1. LaNbO4(110) covered by SiO2(001) [P4_12_12]: r2SCAN+rVV10 with HSE06 band edges VBO (film − the substrate) -1.17 eV, CBO (film − the substrate) 1.12 eV
2. rock-salt indium monotelluride: r2SCAN+rVV10 Drude plasma frequency for E ∥ a 6.77 eV, Drude plasma frequency for E ∥ b 6.77 eV, plasma frequency ω_p along c 6.77 eV, largest plasma energy ħω_p along any direction 6.77 eV
3. Cu8Ge2Si (space group Immm): r2SCAN E_form 0.03 eV atom⁻¹
4. Na2PtSe2 (space group Cmc21), +2.4% uniaxial strain along [010]: LDA ΔE vs. the undeformed cell 1.589 meV atom⁻¹, uniaxial stress (tension positive) 0.973 GPa
5. trigonal GeSn2 (space group P3m1, trigonal), +3% strain applied along the [0001] axis: PBEsol electronic density of states near the Fermi level (within about 0.4 eV) 0.171 states/eV per atom, ΔE vs. the undeformed cell 6.088 meV atom⁻¹, uniaxial stress (tension positive) 1.975 GPa
6. Sr2MgAl3Ge4 (space group P-4m2): r2SCAN Mg quadrupolar coupling constant C_Q (absolute value) 0.836 MHz, frequency of the uppermost Mg NQR line 0.251 MHz
7. Rb2Tl2PbBr6 (space group C2/m): r2SCAN+rVV10 hole mass m_h at 2 degrees from [101] 0.66 m_e, effective hole mass parallel to b 2.0 m_e, hole mass m_h at 4 degrees from [10−1] 10 m_e
8. double perovskite strontium copper tungstate(112), half a plane of O termination above O: r2SCAN E_surf 0.95 J/m2
9. tetragonal calcium ruthenium rhodium arsenide (CaRuRhAs2) (space group I-4m2, tetragonal): vdW-DF2 (remark: doubtful: it relaxed to a cell whose proportions differ from the given one's by over 8%) E_form -0.60 eV atom⁻¹
10. cubic CdSe(110) covered by PbS(100): r2SCAN+rVV10 with HSE06 band edges VBO (film − the substrate) 0.649 eV
11. Si0.59375Ge0.3125Sn0.09375/Si0.53125Ge0.46875 heterojunction, coherently strained to (001)-oriented Si0.53125Ge0.46875: HSE06+SOC CBO (second layer − the first layer) 0.0381 eV, VBO (first layer − the second layer) 0.143 eV, calculated E_g(first layer) 0.793 eV, calculated E_g(second layer) 0.975 eV
12. orthorhombic intermetallic SrPd2In5 (space group Immm, orthorhombic): r2SCAN elastic modulus c11 95.8 GPa, elastic modulus c12 50.4 GPa, elastic modulus c13 34.9 GPa, elastic modulus c22 115 GPa, elastic modulus c23 59.6 GPa, elastic modulus c33 102 GPa
13. orthorhombic CaSbS3 (space group Pnma, orthorhombic): r2SCAN volume 22.0 Å³ per atom
14. rhombohedral strontium europium vanadium oxide (SrEu2V2O8) (space group R-3m, rhombohedral): r2SCAN principal component of the electric field gradient at the strontium site -12.7 ×10²¹ V/m², Sr-site field-gradient asymmetry parameter 0.00, Sr quadrupolar coupling constant C_Q (absolute value) 93.5 MHz, frequency of the uppermost Sr NQR line 15.6 MHz, principal component of the electric field gradient at the europium site -24.8 ×10²¹ V/m², Eu-site field-gradient asymmetry parameter 0.00
15. TiSn2O4 (space group P42/mbc), Cl on O's site, site 8h at 0.1 0.62 0: r2SCAN with HSE06 band edges zero-phonon line for hole capture in charge state 0 1.41 eV, relaxation energy for hole capture in charge state 0 0.51 eV, average vibrational quantum for hole capture by a center of charge 0 68 meV, Huang–Rhys factor S (lower bound, hole capture, q = 0) 7.5, classical energy barrier for hole capture by multiphonon emission at charge 0 0.40 eV, emission peak energy for radiative hole capture in charge state 0 0.90 eV
16. triclinic lithium palladium chloride (LiPdCl4) (space group P-1, triclinic): r2SCAN+rVV10 modulus of rigidity (G) 12.4 GPa, Young's modulus E 31.5 GPa, Poisson's ratio σ 0.27, ρ 3.38 g/cm³, B 21.0 GPa, universal anisotropy 1.7
17. orthorhombic cobalt iron tantalum oxide (CoFeTa4O12) (space group Cmmm, orthorhombic): r2SCAN+U m*_h,∥c 7.0 m_e
18. Cu2ZnSiS4(010) deposited on Cd2GeAs4(100): r2SCAN+rVV10 interface separation energy 0.61 J/m2, minimum atom–atom distance between film and substrate 2.37 Å, interface dipole potential 0.07 eV
19. tetragonal praseodymium zinc antimonide (Pr2ZnSb4) (space group P-4m2, tetragonal): r2SCAN modulus of rigidity (G) 30 GPa, Young's modulus E 77 GPa
20. Sc6WBi2 (space group P-62m): r2SCAN (ρλ)_max (worst transport axis) 178 ×10⁻¹⁶ Ω m²
21. Lu(0001) deposited on Rb2O(111): r2SCAN+rVV10 minimum atom–atom distance between film and substrate 3.91 Å, interface dipole potential 1.78 eV
22. Fe7Ni (space group R-3m): r2SCAN unit-cell edge length a 4.037 Å, length of lattice vector c 19.74 Å
23. triclinic Co5Ta2Si2O14 (space group P-1, triclinic): r2SCAN+U+rVV10 energy per unit area required to peel a layer from the bulk 17.6 meV/Å^2
24. rhombohedral Bi2TeS2 (space group R3m, rhombohedral): HSE06+SOC undoped a-axis Seebeck coefficient at 300 K -231 μV/K, undoped a-axis Seebeck coefficient at 600 K -139 μV/K, undoped a-axis Seebeck coefficient at 900 K -109 μV/K